Formula	Symmetry	System	expt.	Method	Remark	Result
rock-salt CaO	Fm-3m	-	band gap = 6.9 eV (rocksalt)	HSE06	-	calculated band gap 5.26 eV
Mg2Sc6O	Fm-3m	-	-	LDA	without LO-TO splitting	highest zone-center phonon 413 cm-1
4H-silicon carbide	-	Si-site Al adjacent to a Si-on-C antisite defect (Al$_{Si}$–Si$_{C}$)	-	HSE06	Al_Si–Si_C(+4) may not be converged	metastable transition level above valence band (+4/+3) 0.54 eV; metastable transition level below conduction band (+4/+3) 2.60 eV
LiNiTe$_2$	R-3m	-	-	SevenNet-l3i5 (machine-learned potential)	-	lowest optical phonon at the zone centre (negative if imaginary) 69.21 cm⁻¹